First-principles data

[DFT (r2SCAN)] Ce4Mg7Ge6 (C2/m): 5d orbital population per Ce atom (occupied states) = 2.3, normalized first moment of the occupied Ce 5d projected density of states about EF = -2.34 eV, 4f orbital population per Ce atom (occupied states) = 1.2, normalized first moment of the occupied Ce 4f projected density of states about EF = -0.37 eV, 4s orbital population per Ge atom (occupied states) = 1.5, normalized first moment of the occupied Ge 4s projected density of states about EF = -8.59 eV
[SevenNet-l3i5 (machine-learned potential)] Cl1 F2 Rb1 (#166) (remark: doubtful: it relaxed to a cell whose proportions differ from the given one's by over 8%; without LO-TO splitting): top zone-centre optical mode = 452 cm-1
[DFT (r2SCAN)] Sr5ZrTi4O15 (Cmmm): me*[001] = 0.64 m_0, conduction-band effective mass along a = 1.2 m_0, b-axis electron effective mass = 1.3 m_0
[r2SCAN+rVV10] Rb2TcI4Br2 (C2/m): elastic constant C46 = 0.8 GPa
[DFT (r2SCAN)] Hf2GaGe (Pmma), (001) surface: surface energy per unit area = 1.18 J/m2
[r2SCAN+rVV10] C10H11F4N3O6 (#5): hull distance = 208 meV atom⁻¹, cohesive energy Ec = 4.79 eV per atom, D_calc = 1.86 g/cm³
[DFT (r2SCAN)] Al3 C3 Y2 Zr4 (#15): computed VBM–CBM gap = 0.00 eV
[r2SCAN+rVV10] K1 Sb1 Zn1 (#194), 300 K: upper cut-off frequency enclosing 50% of the integrated spectral thermal conductivity κ(ω) = 51 cm-1, upper cut-off frequency enclosing 90% of the integrated spectral thermal conductivity κ(ω) = 107 cm-1
[HSE06 + SOC] In0.75Al0.25As0.5P0.5/In0.8125Al0.1875As0.6875P0.3125 on In0.75Al0.25As(001): conduction band offset of In0.8125Al0.1875As0.6875P0.3125 with respect to In0.75Al0.25As0.5P0.5 = -0.169 eV, valence band offset of In0.75Al0.25As0.5P0.5 with respect to In0.8125Al0.1875As0.6875P0.3125 = -0.0751 eV, computed band gap of In0.75Al0.25As0.5P0.5 = 1.21 eV, computed band gap of In0.8125Al0.1875As0.6875P0.3125 = 0.966 eV
[TASK] ordered CaTe0.25Se0.75 (#166): electron band mass = 0.40 m_0
[DFT (r2SCAN)] Ca1 Sc4 Zn5 (#123): ε2^inter(0.5 eV) = 37, ε2^inter(0.75 eV) = 19, ε2^inter(1 eV) = 14, ε2^inter(1.25 eV) = 15, ε2^inter(1.5 eV) = 19, ε2^inter(2 eV) = 15
[DFT (r2SCAN)] Er3 La1 S6 (#11): elastic constant C44 = 41.1 GPa, elastic constant C55 = 37.5 GPa, elastic constant C66 = 28.9 GPa, elastic constant C15 = 0.4 GPa, elastic constant C25 = -0.7 GPa, elastic constant C35 = -10.6 GPa
[r2SCAN+U] Fe1 Li1 O9 P3 (#19): hull distance = 0.0 meV atom⁻¹, D_calc = 3.15 g/cm³
[hybrid DFT (HSE06)] La2IrO6 (P21/c): computed VBM–CBM gap = 2.00 eV
[DFT (r2SCAN)] Y3CuAg2 (P4/mmm): bandwidth of hyperbolic dispersion = 0.00 eV, average interband ε₂ between 800 and 2500 nm = 30
[hybrid DFT (HSE06)] C14H22Cu3O16S2 (P-1): computed direct gap Eg^dir = 3.75 eV
[r2SCAN with HSE06 band edges] ordered inverse spinel Zn2SnO4 (#91), zinc self-interstitial (remark: further charges may be stable): (+/2+) CTL above the VBM = 3.15 eV, (+/2+) CTL below the CBM = 0.11 eV, (0/+) CTL above the VBM = 3.23 eV, (0/+) CTL below the CBM = 0.03 eV
[r2SCAN+rVV10] Cl2 H2 Pa1 (#166): ΔHf = -1.37 eV per atom
[DFT (r2SCAN)] Nb2Fe (P42/mnm): lowest Γ-point optical vibrational wavenumber = 67 cm-1, highest Γ-point phonon frequency without LO–TO splitting = 283 cm-1
[DFT (r2SCAN)] In1 O8 P2 Y1 (#119): ΔHf = -2.75 eV per atom
[r2SCAN+rVV10 with HSE06 band edges] monoclinic Ni3Sn4 (100)/rhombohedral B6As (01-12) (remark: this method failed a lab check: a barrier's change between two metals on one substrate): Schottky barrier height for electrons = 1.56 eV, Schottky barrier height for holes = 1.83 eV
[DFT (r2SCAN)] Bi2 Mg1 O4 (#135): electron band mass = 1.30 m_0
[r2SCAN with HSE06 band edges] F6 Rb2 Th1 (#189), thorium-site lanthanum: number of unpaired electrons in the +1 charge state = 0.00, number of unpaired electrons in the 0 charge state = 1, number of unpaired electrons in the -1 charge state = 0.00
[r2SCAN+rVV10] Mo (110)/LiNbO3 (11−20) interface: interlayer distance at the interface = 1.42 Å